Cs2LiGaBi2 [Ibam]
functional: r2SCAN+rVV10
occupation n_5p per Cs atom: 5.9
Cs 5p-band center vs. VBM (occupied states): -9.79 eV
occupation n_4s per Ga atom: 1.2
Ga 4s-band center vs. VBM (occupied states): -6.00 eV
occupation n_4p per Ga atom: 1.9
occupation n_6s per Bi atom: 1.7

Sr2Rh3Zn [R-3m]
functional: r2SCAN meta-GGA
shear modulus G: 36.8 GPa
elastic modulus: 98.4 GPa
Poisson's coefficient ν: 0.34
mass per unit volume: 7.97 g/cm3
B: 99.7 GPa
Ranganathan–Ostoja-Starzewski anisotropy index: 0.31

In2O3-ZnO-Ga2O3 glass (molar ratio 31.1:51.9:17)
functional: r2SCAN+rVV10
remark: a learned potential made the glass; this method failed its lab check; its conductivities tend to be low
AF thermal conductivity at 100 K: 0.453 W/mK
AF thermal conductivity at 150 K: 0.586 W/mK
AF thermal conductivity at 200 K: 0.676 W/mK
AF thermal conductivity at 250 K: 0.738 W/mK
AF thermal conductivity at 400 K: 0.830 W/mK
AF thermal conductivity at 500 K: 0.857 W/mK

In12Ga11Si2P23 [P3m1]
functional: r2SCANh
theoretical bandgap: 0.60 eV

Rb2PtS2 [Immm]
functional: r2SCAN + spin-orbit coupling
spin splitting of the valence band: 0.00 meV
α (VB spin splitting): 0.00 eV Å
spin-orbit-induced spin splitting in the conduction band: 0.00 meV
conduction band spin splitting parameter αc: 0.00 eV Å

NaCm(SeO4)2 [P-1]
functional: r2SCAN meta-GGA
magnitude of the Cm spin magnetic moment with spin-orbit coupling: 6.28 μ_B

RbEuSiS4 [P2_12_12_1]
functional: r2SCAN+rVV10
bulk-to-shear modulus ratio: 1.85
vl: 3.41 km/s
transverse acoustic velocity: 1.91 km/s
average elastic wave velocity vm: 2.13 km/s
Debye characteristic temperature: 214 K
minimum phonon thermal conductivity: 0.46 W/mK

P63/mmc TlInS2(10-12) on R-3m NaInS2(10-14), fit 2
functional: r2SCAN+rVV10 with HSE06 band edges
VBO (TlInS2 − NaInS2): 0.780 eV
CBO (TlInS2 − NaInS2): -1.24 eV

L21 Co2FeAl(100)/cubic C(100)
functional: r2SCAN+rVV10
minimum distance across the interface d_min: 1.85 Å

Fr5BrF4 [C2/m]
functional: r2SCAN+rVV10
theoretical smallest direct gap: 4.41 eV
theoretical E_gap with SO coupling: 4.32 eV
theoretical SOC-corrected minimum direct gap: 4.32 eV

KZn4P3 [R-3m], p-type conduction
functional: HSE06 + spin-orbit coupling
(S²σ/τ)_max at T = 300 K: 8.6 ×10¹⁰ W/(m K² s)
(S²σ/τ)_max at T = 600 K: 19 ×10¹⁰ W/(m K² s)
(S²σ/τ)_max at T = 900 K: 29 ×10¹⁰ W/(m K² s)

MnAgAu2 [P4/mmm]
functional: r2SCAN meta-GGA
volume per atom: 17.0 Å^3/atom

W2C [Pbcn], dilute Mo solute
functional: r2SCAN meta-GGA
remark: it replaces W
ΔH_soln (at solute saturation): -0.22 eV
volume change of the host lattice: 0.0 Å³ per solute atom

MgInGaSe4 [I-4], conduction electrons
functional: HSE06 + spin-orbit coupling
300 K Seebeck coefficient when doped to 1e+18 carriers per cubic centimeter: -293 uV/K
300 K Seebeck coefficient when doped to 1e+19 carriers per cubic centimeter: -120 uV/K
300 K Seebeck coefficient when doped to 1e+20 carriers per cubic centimeter: -32 uV/K

PbSe [Cmcm], V_Pb defect, in the growth that favours it most
functional: r2SCAN+rVV10 with HSE06 band edges
remark: further charges may be stable
ΔEf(q = +2) with the Fermi energy at the VBM: 0.45 eV
ΔEf(q = +1) with the Fermi energy at the VBM: 1.24 eV
ΔEf(q = 0) with the Fermi energy at the VBM: 1.08 eV
ΔEf(q = -2) with the Fermi energy at the VBM: 1.59 eV

NbOBrI2 [C2/m], -0.5% biaxial strain in the (010) plane
functional: HSE06+D3(BJ)
theoretical Eg^dir: 1.468 eV